r²SCAN+rVV10 gives P212121 As2O5(100) on I-42d ZnSnAs2(100) an ideal work of separation of 1.61 J/m², a shortest nearest-neighbor distance across the interface of 1.96 Å and an interfacial dipole of 1.26 eV.
PET-MAD-S 1.6 (machine-learned potential) predicts that Ti6HfSiC4 (space group P-6m2) has an elastic stiffness c44 of 82.28 GPa, a ν_VRH of 0.250, a v_L (polycrystal) of 6.981 km s⁻¹, a transverse sound velocity v_t of the polycrystalline aggregate of 4.033 km s⁻¹ and a Debye temperature Θ_D from the average sound velocity of 567.5 K.
DFT-r2SCAN predicts that La3Zn3In2 (space group Cmcm) has a DOS at E_F of 0.63 per eV per atom.
DFT-r2SCAN predicts that Ti3Ge (100) (space group I-4) (Ti termination above Ge and Ti) has a perpendicular relaxation of the outermost titanium atoms away from the slab's central plane of -0.15 Å.
DFT-HSE06 gives a random alloy of SbBiSe3 (space group Pnma) a theoretical bowing parameter b of the energy gap of 0.15 eV.
DFT-r2SCAN gives Mn3FeGe2 (space group Ibam) a 4p orbital population per Ge atom (occupied states) of 3.4 and a normalized first moment of the occupied Ge 4p projected density of states about E_F of -3.81 eV.
DFT-r2SCAN gives TiCoZn (space group P4mm) a formation enthalpy of -0.3 eV atom⁻¹.
r²SCAN+rVV10 gives SrSe3 (space group Pc) an energy spacing of the two uppermost valence bands of 0.50 eV.
MACE-MPA-0 (machine-learned potential) predicts that V4Ru3Co (110) (space group P4/mmm) (film 8.4 angstroms in thickness) has a surface energy γ of 2.0 J/m².
r²SCAN shifted to the HSE06 gap predicts that SmBi2O4Cl (space group P4/mmm) has a long-wavelength refractive index of 2.22, an ion-clamped dielectric constant of 4.95, a refractive index n (λ = 589 nm) of 2.31, an optical anisotropy Δn in the long-wavelength limit of 0.098, a Δn at 589 nm of 0.094 and an optical absorption edge at 1 μm⁻¹ (direct transitions only) of 2.89 eV.
DFT-r2SCAN predicts that La2Pt2Ag (space group P4/mbm) has an avg. Bader charge (La) of 1.57 e, an avg. Bader charge (Pt) of -1.35 e and an avg. Bader charge (Ag) of -0.43 e.
Boltzmann equation in PET-MAD, on a structure that the potential relaxed and DFT didn't gives MgAlRhO4 (space group Imma) (temperature: 300, grain: 20) a mean lattice thermal conductivity κ_L at 300 K (BTE, machine learning potential) of 51.57 W m-1 K-1, a lattice thermal conductivity (LTC) along the highest-LTC direction, MLFF-based BTE, 300 K of 62.16 W m-1 K-1, a lattice thermal conductivity along the least conductive direction at 300 K (BTE, machine-learned potential) of 43.65 W m-1 K-1, a κ_L anisotropy (max/min) at 300 K from the phonon BTE with an ML potential of 1.42, a direction-averaged LTC in the isotopically pure limit at 300 K (MLP-based phonon BTE) of 52.33 W m-1 K-1 and an average phonon linewidth-to-frequency ratio at 300 K from the Boltzmann transport equation with a machine-learned interatomic potential of 0.45 %.
DFT-r2SCAN gives Bi3O5 (space group C2/m) a 6s orbital population per Bi atom (occupied states) of 1.6, a normalized first moment of the occupied Bi 6s projected density of states about E_F of -9.13 eV, a 6p orbital population per Bi atom (occupied states) of 1.3, a normalized first moment of the occupied Bi 6p projected density of states about E_F of -4.39 eV, a 2p orbital population per O atom (occupied states) of 5.0 and a normalized first moment of the occupied O 2p projected density of states about E_F of -3.24 eV.
r²SCAN+U predicts that MgNiGa4O8 (space group R3m) has a formation energy relative to the convex hull of 30 meV per atom and a D_calc of 5.68 g/cm³.
AM05 predicts that SrCaRu2Ge2 (space group P4mm) has a mean atomic volume of 22 A^3/atom.
r²SCAN+rVV10 predicts that MgHg2Te3 (space group Cc) has a formation energy relative to the convex hull of 13 meV per atom, a cohesive energy of 2.24 eV atom⁻¹, a D_calc of 6.53 g/cm³ and a SOC-corrected formation energy of -0.445 eV atom⁻¹.
DFT-HSE06 predicts that Cs2UTa3O12 (space group R-3m) has a theoretical E_g^dir of 0.29 eV.
DFT-r2SCAN predicts that LiPbNpO5 (space group C2/c) has a 6s orbital population per Pb atom (occupied states) of 1.9, an occupied Pb 6s band center relative to the valence band maximum of -5.13 eV, a 6p orbital population per Pb atom (occupied states) of 0.8, an occupied Pb 6p band center relative to the valence band maximum of -2.81 eV, a 6d orbital population per Np atom (occupied states) of 1.7 and an occupied Np 6d band center relative to the valence band maximum of -3.43 eV.
r²SCAN+rVV10 gives GaAlSe3 (space group Cc) an electron effective mass along [101] of 0.20 m_0, an electron effective mass along [10−1] of 0.40 m_0 and an effective electron mass in the b direction of 0.53 m_0.
r²SCAN+rVV10 gives GaSnTaS5 (space group P21/c) a mean atomic volume of 22 A^3/atom.
DFT-HSE06 gives OsOCl2 (space group Immm) an ion-clamped dielectric constant of 13.1, a RI of 3.61, a n_max − n_min of 3.498, a sub-gap reflectivity R of 0.321 and a clamped-ion polarisability of 13.9 Å³ per formula unit.
DFT-r2SCAN predicts that ScNi5P2 (space group Immm) has a shear modulus of elasticity of 81.9 GPa, a Young's modulus E of 214 GPa, a Poisson's ratio ν of 0.31, a D_calc of 6.85 g/cm³, a hydrostatic bulk modulus of 186 GPa and a universal anisotropy index A^U of 0.43.
DFT-r2SCAN gives the (001) surface of RbCaPO4 (space group P21/m) a valence band maximum below the vacuum level of 4.4 eV.
DFT-r2SCAN predicts that PdAuGa4 (space group P4/mmm) has a ρλ product along the least favorable axis of 10.8 ×10⁻¹⁶ Ω m².